First-principles data

InGaAl2O6 in No. 15; G0W0 from r2SCAN, before the exciton; theoretical G0W0 band gap without excitonic effects 4.54 eV